Calculated properties

Formula  Space group  System  Theory  Remark  Magnetic moment [μB/atom]
orthorhombic Cu₂Au₂SiSe₄  No. 23  -  r2SCAN+D4  -  0.00
hexagonal Co₃Ag(112̄0) surface  No. 187  film thickness 6.4 Å  HSE06  -  1.50
tetragonal EuMnAlIn₂  No. 123  -  optB86b-vdW+U  -  1.41
Ti4Pt4AlGe3  P-43m  -  r²SCAN  -  0.07
V4S5Te3  P3m1  -  LDA  -  0.30
tetragonal Ca₂LaMg  No. 99  -  r²SCAN  -  0.33
trigonal Sc₂TeO₆  No. 150  -  r²SCAN  -  0.00
tetragonal CaMnSn  No. 129  -  optPBE-vdW  -  0.00
rhombohedral MnFe₃GeSi₃  No. 146  -  r²SCAN  -  0.00
Ra2AcRuO6  R-3  -  r²SCAN  -  0.00
hexagonal TiCo₆Sn₆(101̄1) surface  No. 191  film thickness 8.0 Å  GGA-PBEsol  doubtful  0.10
NaSc6RuI12  R-3  -  r2SCAN+rVV10  -  0.00
orthorhombic Sr₄Ni  No. 64  -  r2SCAN+rVV10  -  0.00
rhombohedral Na₂YPuO₆  No. 146  -  r²SCAN  -  0.00
tetragonal CsNaMnCl₄Br₂  No. 119  -  HSE06  -  0.33
BaYFe2O5  Pmma  -  r2SCAN+U  -  0.00